{"compound": "YCd", "space_group": "Cmcm", "method": "r2SCAN meta-GGA", "cell volume (Z = 4) [Å³]": 214.7}